HfSbTe4 (C2/m) was studied in r2SCAN+rVV10, where its layer exfoliation energy equals 19.5 meV/Å^2, its energy of exfoliation equals 95 meV/atom, its density of states D(E_F) of the free-standing layer equals 0.43 per eV per atom, its work function W of the 2D sheet equals 5.35 eV and its layer thickness between outermost atomic planes equals 3.52 Å.

Ge3TeSe2 (P3m1) was studied in r2SCAN+D4, where its layer exfoliation energy equals 36.3 meV/Å^2.

trigonal molybdenum sulfide selenide (P-3m1, trigonal) was studied in r2SCAN+D4, where its layer exfoliation energy equals 20.2 meV/Å^2, its isolated-layer ionization energy IE (work function if metallic) equals 5.833 eV, its net sheet magnetisation of a free-standing layer equals 0 μB per nm², its calculated minimum vertical gap of the isolated monolayer minus its band gap equals 0.05 eV and its calculated band gap increase from bulk to freestanding monolayer equals 0.72 eV.

triclinic C6H4AgN5 (P-1, triclinic) was studied in r2SCAN+rVV10, where its layer exfoliation energy equals 14.6 meV/Å^2, its energy of exfoliation equals 27 meV/atom, its monolayer ionization energy equals 5.44 eV, its monolayer EA equals 2.37 eV and its layer thickness between outermost atomic planes equals 5.55 Å.

monoclinic Ba8NRh2 (C2/m, monoclinic) was studied in r2SCAN+rVV10, where its layer exfoliation energy equals 33.9 meV/Å^2, its energy of exfoliation equals 192 meV/atom, its density of states D(E_F) of the free-standing layer equals 0.79 per eV per atom, its work function W of the 2D sheet equals 2.57 eV and its layer thickness between outermost atomic planes equals 4.33 Å.

Within r2SCAN+rVV10, TaSeS (R3m) is found to have a layer exfoliation energy of 22.1 meV/Å^2, an energy of exfoliation of 73 meV/atom, an exfoliation energy from a more stable stacking of 22.9 meV/Å^2, a density of states D(E_F) of the free-standing layer of 0.52 per eV per atom and a vacuum potential jump across the isolated layer of 0.22 eV.

rhombohedral bismuth telluride (R-3m, rhombohedral) was studied in optB86b-vdW, where its layer exfoliation energy equals 23.8 meV/Å^2, its isolated-layer ionization energy IE (work function if metallic) equals 5.538 eV, its net sheet magnetisation of a free-standing layer equals 0 μB per nm², its calculated minimum vertical gap of the isolated monolayer minus its band gap equals 0.23 eV and its calculated band gap increase from bulk to freestanding monolayer equals 0.73 eV.

Within r2SCAN+D4, orthorhombic PtTaTe5 (Cmcm, orthorhombic) is found to have a layer exfoliation energy of 17.39 meV/Å^2.